Computed values

Ag2PdO3 (C2/m)
functional: r²SCAN's bands fitted to HSE06's (with spin-orbit coupling)
HSE06 band gap of the underlying bands, including spin–orbit coupling: 1.16 eV

Cs5GeP3 (Pnma)
functional: DFT-HSE06
calculated Eg (direct): 1.74 eV
calculated band gap in the presence of spin-orbit coupling: 1.52 eV

beta-NaBH4 (P42/nmc)
functional: revPBE
remark: in the model cell's axes, which needn't be the real crystal's
elastic constant C11: 27.8 GPa
elastic constant C12: 3.3 GPa
elastic constant C13: 11.2 GPa
elastic constant C33: 30.1 GPa
elastic constant C44: 8.5 GPa
elastic constant C66: 2.9 GPa

Sn2Sb2Te5 (P-3m1)
functional: r²SCAN + spin-orbit coupling
remark: The undoped crystal's own electrons and holes change the coefficient by 10 μV/K or more up to 10¹⁸ per cm³ at 300 K, up to 10¹⁹ at 600 K and up to 10²⁰ at 900 K, and the second set's often at heavier doping and lower temperature too. Those values hang on the gap, and on giving electrons and holes the same relaxation time. r2SCAN usually makes a gap too narrow. HSE06 gives these bands a gap of 0.15 eV
300 K conductivity-to-relaxation-time ratio (undoped): 0.22 ×10¹⁸ per Ω m s
600 K conductivity-to-relaxation-time ratio (undoped): 1.8 ×10¹⁸ per Ω m s
900 K conductivity-to-relaxation-time ratio (undoped): 5.0 ×10¹⁸ per Ω m s

Ti(10-10)/ML InSe contact
functional: r²SCAN+rVV10
remark: the sheet didn't stay whole
Wad (unrelaxed): 5.01 J m-2
equilibrium interlayer distance deq: 1.32 Å
WF of the contact: 4.00 eV
vacuum level with the sheet relative to that without it: 1.04 eV

vanadium iron boride V2FeB2 (P4/mbm)
functional: DFT-r2SCAN
stiffness matrix element C11: 508 GPa
stiffness matrix element C12: 96.2 GPa
stiffness matrix element C13: 181 GPa
stiffness matrix element C33: 428 GPa
stiffness matrix element C44: 249 GPa
stiffness matrix element C66: 217 GPa

SrAuZn2Al intermetallic (I4mm)
functional: DFT-r2SCAN
remark: metallic, and in good metals electrons carry most of the heat
bulk/shear modulus ratio: 3.03
longitudinal speed of sound: 3.69 km s⁻¹
vt: 1.77 km s⁻¹
mean sound velocity vm: 1.99 km s⁻¹
characteristic Debye temperature Θ: 214 K
κph,min: 0.53 W m⁻¹ K⁻¹

Sc3Mg intermetallic (P63/mmc)
functional: DFT-r2SCAN
imaginary part of the interband dielectric function at 0.5 eV: 46
imaginary part of the interband dielectric function at 0.75 eV: 42
imaginary part of the interband dielectric function at 1 eV: 34
imaginary part of the interband dielectric function at 1.25 eV: 22
imaginary part of the interband dielectric function at 1.5 eV: 17
imaginary part of the interband dielectric function at 2 eV: 14

barium praseodymium scandium oxide BaPr2Sc2O7 (P42/mnm), missing Sc atom
functional: r²SCAN with HSE06 band edges
zero-phonon line (ZPL) for electron capture at q = +1: 3.70 eV
Franck–Condon shift for electron capture at charge +1: 2.98 eV

IrSbP (P21/c), P-site O
functional: r²SCAN with HSE06 band edges
remark: further charges may be stable
luminescence band width at room temperature for capture of an electron by the defect with charge +1: 0.27 eV

Y3VPd12 intermetallic (P4/mmm)
functional: DFT-r2SCAN
bulk elastic modulus: 145 GPa

CuNb2O6 (Pbcn)
functional: DFT-r2SCAN
Nb quadrupolar coupling constant CQ (absolute value): 30.5 MHz
highest Nb NQR frequency: 5.05 MHz

potassium scandium vanadium oxide K3ScV2O8 (P-3m1), holes in the valence band
functional: HSE06 + spin-orbit coupling
largest ratio of power factor to scattering time at room temperature: 27 ×10¹⁰ W/(m K² s)
largest ratio of power factor to scattering time at 600 K: 36 ×10¹⁰ W/(m K² s)
largest ratio of power factor to scattering time at 900 K: 38 ×10¹⁰ W/(m K² s)

Al2ScPd2 intermetallic (C2/m)
functional: PET-MAD-S 1.6 (machine-learned potential)
heat of formation: -0.80 eV/atom

BaUSi2O8 (Cmcm)
functional: DFT-r2SCAN
mean atoms-in-molecules (AIM) basin volume for Ba: 25.8 Å3
mean atoms-in-molecules (AIM) basin volume for U: 15.0 Å3
mean atoms-in-molecules (AIM) basin volume for Si: 2.7 Å3
mean atoms-in-molecules (AIM) basin volume for O: 16.6 Å3

Ni4Pd3Cu (P4mm)
functional: PBEsol+DMFT at 600 K with a fixed double counting, paramagnetic
energy gap from paramagnetic DMFT: 0.0 eV
DMFT mass enhancement: 2.14
linear specific-heat coefficient γ (DMFT, per f.u.): 126.0 mJ/(mol K²)
maximum instantaneous local moment along a single axis (DMFT): 1.06 μB
maximum persistent local magnetic moment along one axis in the paramagnetic state (DMFT): 0.45 μB

BaB2O4 (Pbcn)
functional: DFT-r2SCAN
principal EFG component Vzz at the Ba site: 4.35 ×10²¹ V/m²
ηQ(Ba): 0.48
Ba quadrupolar coupling constant CQ (absolute value): 24.8 MHz
highest Ba NQR frequency: 12.9 MHz
principal EFG component Vzz at the B site: 2.51 ×10²¹ V/m²
ηQ(B): 0.54

orthorhombic PtSi(100) on cubic BaSnO3(100)
functional: r²SCAN+rVV10 with HSE06 band edges
remark: this method failed a lab check: a barrier's change between two metals on one substrate
φBn: -0.0153 eV
φBp: 2.60 eV

blödite (Na2Mg(SO4)2·4H2O)
functional: DFT-r2SCAN
electron Fröhlich parameter αe: 3.19
electron polaron binding energy: 199 meV
effective mass of the electron polaron: 1.0 m₀
mean LO phonon frequency ωLO: 59 meV

NaOsO3 (Pnma)
functional: PBE+D3
elastic constant C33: 256 GPa
elastic constant C44: 67.2 GPa
elastic constant C66: 72.6 GPa

lanthanum iron nitride LaFeN2 (P3121)
functional: DFT-r2SCAN
shear modulus G: 64.4 GPa
modulus of elasticity: 167 GPa
Poisson's coefficient ν: 0.30
density ρ: 6.26 g cm⁻³
inverse volume compressibility: 136 GPa
elastic anisotropy (universal index): 0.03

corundum (Al2O3), Al-site Zn paired with Al-site Zn
functional: DFT-HSE06
ε(-1/-2) − Ev: 1.72 eV
Ec − ε(-1/-2): 6.38 eV

Ti2ReIn (P4/mmm)
functional: DFT-r2SCAN
atomic volume: 16.9 Å³ per atom

Hf4Rh3Cu (I4/mmm)
functional: DFT-r2SCAN
atomic volume: 17.1 Å³ per atom